Simulation summary

r²SCAN gives tetragonal Ta4Ni4Ir5 (I4/m) an E above hull of 76 meV per atom, an energy of cohesion of 7.12 eV atom⁻¹, a DOS at E_F of 0.48 per eV per atom, a bare Sommerfeld coefficient of 14.6 mJ/(mol K²), a ρ of 17.2 g/cm³ and a formation enthalpy with spin-orbit coupling of -0.503 eV atom⁻¹.